Within DFT-r2SCAN, Sc<sub>4</sub>Sb<sub>3</sub>Se (space group Pm-3m) is found to have a frequency of the lowest Γ-point optical mode (negative values denote imaginary frequencies) of 72.99 1/cm, an average linear thermal expansion coefficient at 300 K of 13.22 ×10⁻⁶ K⁻¹, a Gruneisen gamma at 300 K of 1.786, a constant-pressure heat capacity at 300 K of 195.92 J/(mol K) and a S_298.15 of 284.56 J/(mol K).
TaFe2B (space group Cmcm) was studied in DFT-r2SCAN, where its energy above the convex hull equals 89 meV atom⁻¹, its cohesive energy of the solid equals 6.23 eV atom⁻¹, its electronic DOS g(E<sub>F</sub>) equals 0.55 per eV per atom, its bare Sommerfeld coefficient equals 5.16 mJ/(mol K²), its theoretical density equals 11.39 g/cc and its DFT+SOC formation energy equals -0.360 eV atom⁻¹.
Within DFT-r2SCAN, Re6CoPd (space group P-6m2) is found to have an energy above the convex hull of 18 meV atom⁻¹, a cohesive energy of the solid of 6.78 eV atom⁻¹, an electronic DOS g(E<sub>F</sub>) of 0.51 per eV per atom, a bare Sommerfeld coefficient of 9.68 mJ/(mol K²) and a theoretical density of 18.96 g/cc.
Within DFT-r2SCAN, Sr<sub>2</sub>MgCu<sub>2</sub> intermetallic (space group Immm) is found to have an energy above the convex hull of 69 meV atom⁻¹, a cohesive energy of the solid of 2.64 eV atom⁻¹, an electronic DOS g(E<sub>F</sub>) of 0.56 per eV per atom, a bare Sommerfeld coefficient of 6.60 mJ/(mol K²) and a theoretical density of 4.09 g/cc.
Within DFT-r2SCAN, TiCu<sub>7</sub>Al<sub>5</sub> intermetallic (space group Imm2) is found to have an energy above the convex hull of 33 meV atom⁻¹, a cohesive energy of the solid of 4.10 eV atom⁻¹, an electronic DOS g(E<sub>F</sub>) of 0.31 per eV per atom, a bare Sommerfeld coefficient of 9.6 mJ/(mol K²) and a theoretical density of 6.05 g/cc.
Within PBEsol+DMFT, Sc<sub>2</sub>NiPtSb<sub>2</sub> (scandium nickel platinum antimonide) (space group P-4m2) is found to have an electronic specific heat coefficient of 0.408 mJ/(mol K²).
Within PBEsol+DMFT, Sc<sub>5</sub>Ru<sub>4</sub>In intermetallic (space group P4/mmm) is found to have an electronic specific heat coefficient of 14.31 mJ/(mol K²).
Within DFT-r2SCAN, Pd<sub>7</sub>SnBi<sub>2</sub>As<sub>2</sub> (palladium tin bismuth arsenide) (space group I4/mmm) is found to have an energy above the convex hull of 34 meV atom⁻¹, a cohesive energy of the solid of 3.89 eV atom⁻¹, an electronic DOS g(E<sub>F</sub>) of 0.29 per eV per atom, a bare Sommerfeld coefficient of 8.3 mJ/(mol K²), a theoretical density of 9.95 g/cc and a DFT+SOC formation energy of -0.352 eV atom⁻¹.
Within DFT-r2SCAN, NiGe14Si17 (space group Pm) is found to have an energy above the convex hull of 79 meV atom⁻¹, a cohesive energy of the solid of 4.28 eV atom⁻¹, an electronic DOS g(E<sub>F</sub>) of 0.07 per eV per atom, a bare Sommerfeld coefficient of 5.1 mJ/(mol K²) and a theoretical density of 3.85 g/cc.
Within DFT-r2SCAN, Nb<sub>2</sub>Rh<sub>3</sub>In intermetallic (space group P4/mmm) is found to have an energy above the convex hull of 31 meV atom⁻¹, a cohesive energy of the solid of 5.73 eV atom⁻¹, an electronic DOS g(E<sub>F</sub>) of 0.72 per eV per atom, a bare Sommerfeld coefficient of 10.14 mJ/(mol K²) and a theoretical density of 10.58 g/cc.
Within r²SCAN+rVV10, amorphous Ti65Zr27Si8 oxide (remark: a learned potential made the glass) is found to have a S<sub>vib</sub>(300 K) of 2.06 k_B per atom and a ZPE of 75.7 meV atom⁻¹.
TaFeNiAl (space group F-43m) was studied in DFT-r2SCAN, where its energy above the convex hull equals 28 meV atom⁻¹, its cohesive energy of the solid equals 5.58 eV atom⁻¹, its electronic DOS g(E<sub>F</sub>) equals 0.20 per eV per atom, its bare Sommerfeld coefficient equals 1.88 mJ/(mol K²), its theoretical density equals 10.17 g/cc and its DFT+SOC formation energy equals -0.368 eV atom⁻¹.
Ba<sub>3</sub>In<sub>2</sub>O<sub>6</sub> (barium indium oxide) (space group I4/mmm) (element: O) was studied in r²SCAN, harmonic, at constant volume, where its r²SCAN-calculated harmonic lattice heat capacity C<sub>v</sub> at 298 K equals 240 J/(mol K).
Within PBEsol+DMFT, Sc3Zr3MnSb2 (space group P-62m) is found to have an electronic specific heat coefficient of 41.382 mJ/(mol K²).
Within PBEsol+DMFT, the NiPS (010) surface (space group P2<sub>1</sub>/c) (8.2 Å film) is found to have an electronic specific heat coefficient of 3.852 mJ/(mol K²).
PdGaO<sub>2</sub> (palladium gallium oxide) (space group R-3m) was studied in PBEsol+DMFT, where its electronic specific heat coefficient equals 1.508 mJ/(mol K²).